Computed values

Cd2 S4 Se1 Zn3 (space group I-4m2); MACE-MPA-0+D3(BJ) (machine-learned potential); unit cell volume 443.9 Å³; number of formula units Z 2
Ag2NiSn (space group Pm); DFT (PBE); unit cell volume (8 atoms) 140.0 Å³; volume per atom 17.49 Å³
C4 Ti3 V3 (space group P3m1); DFT (r2SCAN); unit cell volume (Z = 1) 114.0 Å³
osmium tetrachloride (space group P-31m); DFT (r2SCAN); unit cell volume (Z = 3) 391.6 Å³
delafossite CuScO2 (space group R-3m); DFT-LDA; volume of the unit cell (hexagonal axes) 145.8 Å³; number of atoms in the cell 12
ZrTiPd (space group I4mm); DFT (r2SCAN); cell volume V 108.0 Å³; number of atoms in the cell 6
Cr3 Ge1 (space group Pm-3n); DFT (r2SCAN); conventional cell volume (8 atoms) 93.99 Å³
ordered In0.4Ga0.6As0.6Sb0.4 (space group R3m); DFT (r2SCAN); volume of the unit cell (hexagonal axes, 30 atoms) 826.2 Å³
Fe1 Ge4 La1 Ni8 (space group Fmm2); DFT (PBE); unit cell volume 1510 Å³; number of atoms in the cell 112; volume per atom 13.48 Å³
As1 Ge2 Sb1 Te5 (space group P3m1); rev-vdW-DF2; cell volume 259.1 Å³; number of atoms in the cell 9; volume per atom 28.79 Å³
Cl3 Fe1 K1 (space group Pnma); DFT (PBEsol); unit cell volume (20 atoms) 445.9 Å³; volume per atom 22.30 Å³
Cu2 Mn1 S4 Ti1 (space group I-42m); DFT (r2SCAN); conventional cell volume (Z = 2) 308.0 Å³
Au (space group Im-3m); MACE-MPA-0 (machine-learned potential); unit cell volume 36.42 Å³; number of atoms in the cell 2
Cu1 N2 Na1 Ti1 (space group P-4m2); PET-MAD-S 1.6 (machine-learned potential); volume of the unit cell 70.60 Å³; number of atoms in the cell 5
Cd2 Co1 Ni1 (space group P4/mmm); PET-OMat-S (machine-learned potential); unit cell volume 61.37 Å³; number of atoms in the cell 4; volume per atom 15.34 Å³
Cu8SbAs3 (space group Amm2); DFT (PBE); unit cell volume (24 atoms) 360.9 Å³